DFT results

## Ba3Pd4Zn2In2 in P-3m1
DFT (r2SCAN) results
reflectivity at 450 nm: 49 %
reflectivity at 550 nm: 57 %
reflectivity at 633 nm: 61 %
reflectivity at 650 nm: 61 %

## ZrNi2In5 in I4/mmm
DFT (r2SCAN) results
reflectivity at 450 nm: 54 %
reflectivity at 550 nm: 54 %
reflectivity at 633 nm: 55 %
reflectivity at 650 nm: 55 %

## Sc2Ag4Zn3 in Fmmm
DFT (r2SCAN) results
reflectivity at 450 nm: 46 %
reflectivity at 550 nm: 57 %
reflectivity at 633 nm: 59 %
reflectivity at 650 nm: 60 %

## MgPd5P in P4/mmm
DFT (r2SCAN) results
reflectivity at 450 nm: 56 %
reflectivity at 550 nm: 60 %
reflectivity at 633 nm: 62 %
reflectivity at 650 nm: 61 %

## Hf4N in Pm-3m
DFT (r2SCAN) results
reflectivity at 450 nm: 46 %
reflectivity at 550 nm: 47 %
reflectivity at 633 nm: 54 %
reflectivity at 650 nm: 54 %

## Ca3Zn9Al2 in Immm
DFT (r2SCAN) results
reflectivity at 450 nm: 66 %
reflectivity at 550 nm: 65 %
reflectivity at 633 nm: 69 %
reflectivity at 650 nm: 69 %

## La2GaSi2 in Immm
DFT (r2SCAN) results
reflectivity at 450 nm: 52 %
reflectivity at 550 nm: 53 %
reflectivity at 633 nm: 57 %
reflectivity at 650 nm: 57 %

## TiPt3 in P63/mmc
DFT (r2SCAN) results
reflectivity at 450 nm: 62 %
reflectivity at 550 nm: 61 %
reflectivity at 633 nm: 61 %
reflectivity at 650 nm: 61 %

## CaPtInGa in C2/m
DFT (r2SCAN) results
reflectivity at 450 nm: 52 %
reflectivity at 550 nm: 51 %
reflectivity at 633 nm: 55 %
reflectivity at 650 nm: 56 %

## Fe2CoZn in P4/mmm
DFT (r2SCAN) results
reflectivity at 450 nm: 57 %
reflectivity at 550 nm: 62 %
reflectivity at 633 nm: 66 %
reflectivity at 650 nm: 67 %

## FeIr2 in I4/mmm
DFT (r2SCAN) results
reflectivity at 450 nm: 69 %
reflectivity at 550 nm: 70 %
reflectivity at 633 nm: 71 %
reflectivity at 650 nm: 70 %

## TiAuIn in P63/mmc
DFT (r2SCAN) results
reflectivity at 450 nm: 44 %
reflectivity at 550 nm: 43 %
reflectivity at 633 nm: 45 %
reflectivity at 650 nm: 46 %

## CuNiO2 in P63/mmc
r2SCAN+U results
reflectivity at 450 nm: 9 %
reflectivity at 550 nm: 20 %
reflectivity at 633 nm: 34 %
reflectivity at 650 nm: 34 %

## Nb5AlAs2 in I4/mcm
DFT (r2SCAN) results
reflectivity at 450 nm: 53 %
reflectivity at 550 nm: 55 %
reflectivity at 633 nm: 57 %
reflectivity at 650 nm: 58 %

## Ir3Sn2Ge2 in C2/m
DFT (r2SCAN) results
reflectivity at 450 nm: 46 %
reflectivity at 550 nm: 50 %
reflectivity at 633 nm: 49 %
reflectivity at 650 nm: 49 %

## Fe2Ni in Cmcm
DFT (r2SCAN) results
reflectivity at 450 nm: 55 %
reflectivity at 550 nm: 57 %
reflectivity at 633 nm: 56 %
reflectivity at 650 nm: 56 %

## Sc4GeSe3 in I4/mmm
DFT (r2SCAN) results
reflectivity at 450 nm: 34 %
reflectivity at 550 nm: 35 %
reflectivity at 633 nm: 33 %
reflectivity at 650 nm: 33 %

## La2Zn15Al2 in R-3m
DFT (r2SCAN) results
reflectivity at 450 nm: 70 %
reflectivity at 550 nm: 70 %
reflectivity at 633 nm: 67 %
reflectivity at 650 nm: 67 %

## Ba3Cu2In9 in Immm
DFT (r2SCAN) results
reflectivity at 450 nm: 60 %
reflectivity at 550 nm: 62 %
reflectivity at 633 nm: 61 %
reflectivity at 650 nm: 61 %

## Pd2Bi3 in R-3c
r2SCAN+rVV10 results
reflectivity at 450 nm: 63 %
reflectivity at 550 nm: 69 %
reflectivity at 633 nm: 74 %
reflectivity at 650 nm: 75 %

## DySnGe in Cmcm
DFT (r2SCAN) results
reflectivity at 450 nm: 48 %
reflectivity at 550 nm: 50 %
reflectivity at 633 nm: 55 %
reflectivity at 650 nm: 55 %

## Y2Ni3AuSi4 in P-4m2
DFT (r2SCAN) results
reflectivity at 450 nm: 46 %
reflectivity at 550 nm: 45 %
reflectivity at 633 nm: 47 %
reflectivity at 650 nm: 48 %

## Ga4BiAs3 in P-43m
r2SCAN+rVV10 results
reflectivity at 450 nm: 40 %
reflectivity at 550 nm: 39 %
reflectivity at 633 nm: 40 %
reflectivity at 650 nm: 41 %

## Sr2PdPt in P4/mmm
DFT (r2SCAN) results
reflectivity at 450 nm: 50 %
reflectivity at 550 nm: 55 %
reflectivity at 633 nm: 59 %
reflectivity at 650 nm: 60 %

## SrMgCuGe2 in I-4m2
DFT (r2SCAN) results
reflectivity at 450 nm: 47 %
reflectivity at 550 nm: 45 %
reflectivity at 633 nm: 42 %
reflectivity at 650 nm: 42 %

## Sc2AgZn2 in P4/mbm
DFT (r2SCAN) results
reflectivity at 450 nm: 61 %
reflectivity at 550 nm: 47 %
reflectivity at 633 nm: 54 %
reflectivity at 650 nm: 56 %

## NbNi2Ir in P4/mmm
DFT (r2SCAN) results
reflectivity at 450 nm: 62 %
reflectivity at 550 nm: 68 %
reflectivity at 633 nm: 66 %
reflectivity at 650 nm: 66 %

## TiCu6Be6 in Immm
DFT (r2SCAN) results
reflectivity at 450 nm: 51 %
reflectivity at 550 nm: 62 %
reflectivity at 633 nm: 66 %
reflectivity at 650 nm: 66 %

## HfNbMo4 in F-43m
DFT (r2SCAN) results
reflectivity at 450 nm: 64 %
reflectivity at 550 nm: 64 %
reflectivity at 633 nm: 63 %
reflectivity at 650 nm: 63 %

## Pd6AgSb in P4/mmm
DFT (r2SCAN) results
reflectivity at 450 nm: 57 %
reflectivity at 550 nm: 60 %
reflectivity at 633 nm: 65 %
reflectivity at 650 nm: 64 %

## Ba2CoIr in R3m
r2SCAN+rVV10 results
reflectivity at 450 nm: 39 %
reflectivity at 550 nm: 41 %
reflectivity at 633 nm: 45 %
reflectivity at 650 nm: 44 %

## MgHfZn2 in P4/mmm
DFT (r2SCAN) results
reflectivity at 450 nm: 51 %
reflectivity at 550 nm: 48 %
reflectivity at 633 nm: 50 %
reflectivity at 650 nm: 50 %